## CsCdSbCl₆ (P312)
r2SCAN results
theoretical band gap: 3.83 eV

## NbIrSi(210) surface (Pnma)
r2SCAN results
E_surf: 2.45 J/m²